| Crystal | Symmetry | Case | Functional | Remark | Result |
|---|---|---|---|---|---|
| AgYBaSe3 | Cmcm, #63 | hydrogen interstitial (H_i) | r2SCAN+rVV10 with HSE06 band edges | - | transition level above valence band (+1/-1) 1.22 eV; transition level below conduction band (+1/-1) 0.86 eV |
| CuYSe2 | P2/m, #10 | hydrogen interstitial (H_i) | r2SCAN with HSE06 band edges | further charges may be stable | transition level above valence band (+1/-1) 0.84 eV; transition level below conduction band (+1/-1) 0.77 eV |
| amorphous InGaZnO4 | - | Y on In's site, mean over sites | r²SCAN | the same calculation in HSE06 failed its lab check; a learned potential made the glass | transition level above valence band (+1/0) -0.14 eV |
| Ba4B2ON4 | Cmce, #64 | antisite nitrogen on the oxygen sublattice (NO) | r2SCAN with HSE06 band edges | further charges may be stable | transition level above valence band (+1/0) 0.72 eV; transition level below conduction band (+1/0) 3.28 eV; transition level above valence band (0/-1) 1.79 eV; transition level below conduction band (0/-1) 2.22 eV |
| Pt2KS3 | R-3m, #166 | phosphorus at the sulfur position (PS) | r2SCAN with HSE06 band edges | - | transition level above valence band (+1/0) 0.70 eV; transition level below conduction band (+1/0) 1.42 eV; transition level above valence band (0/-1) 1.27 eV; transition level below conduction band (0/-1) 0.84 eV |
| Zn3Te2Se | Cc, #9 | hydrogen interstitial (H_i) | HSE06 | - | transition level above valence band (+1/-1) 1.17 eV; transition level below conduction band (+1/-1) 1.06 eV |
| monoclinic ZrO2 | - | carbon-nitrogen pair (CO–NO) | PBE0 | C_O–N_O(+7) may not be converged; a level of C_O–N_O may be missing | transition level above valence band (+7/+5) 0.82 eV |
| La3AgSiSe7 | P63 | Sr on Ag's site | HSE06 | - | transition level above valence band (+1/0) 2.31 eV; transition level below conduction band (+1/0) 0.05 eV |
| WSrBa2O6 | C2/m, #12 | potassium at the barium position (KBa) | DD-RSH-CAM | further charges may be stable | transition level above valence band (+1/-1) 1.95 eV; transition level below conduction band (+1/-1) 3.66 eV |
| high-temperature monoclinic BiPO4 | - | nitrogen at the oxygen position (NO), site 2e at 0.76 0.25 0.32 | r2SCAN with HSE06 band edges | - | transition level above valence band (+1/0) 0.82 eV; transition level below conduction band (+1/0) 4.47 eV; transition level above valence band (0/-1) 1.68 eV; transition level below conduction band (0/-1) 3.61 eV |
| Bi2CaO4 | C2/m, #12 | oxygen monovacancy (VO), site 4i at 0.37 0 0.04 | DD-RSH-CAM | further charges may be stable | transition level above valence band (+2/0) 3.04 eV; transition level below conduction band (+2/0) 0.76 eV |
| Ga2Sr3O6 | I4/mmm, #139 | gallium self-interstitial (Ga_i) | r2SCAN with HSE06 band edges | further charges may be stable | transition level above valence band (+3/+1) 2.53 eV |
| Janus SnSeS | P3m1 | interstitial S | HSE06 | further charges may be stable | transition level above valence band (+4/+2) 0.54 eV; transition level below conduction band (+4/+2) 1.08 eV; transition level above valence band (+2/0) 0.66 eV; transition level below conduction band (+2/0) 0.96 eV |
| GaNdBaO4 | P212121, #19 | antisite gallium on the neodymium sublattice (GaNd) | r2SCAN with HSE06 band edges | 4f levels left out | transition level above valence band (+1/0) 0.92 eV; transition level below conduction band (+1/0) 4.55 eV |
| BaPdS2O8 | C2/m, #12 | potassium at the barium position (KBa) | r2SCAN with HSE06 band edges | further charges may be stable | transition level above valence band (0/-1) 1.37 eV; transition level below conduction band (0/-1) 1.96 eV |
| diamond cubic Si | Fd-3m, #227 | substitutional cerium dopant (CeSi) | r2SCAN with HSE06 band edges | - | transition level above valence band (0/-1) 0.90 eV; transition level below conduction band (0/-1) 0.24 eV |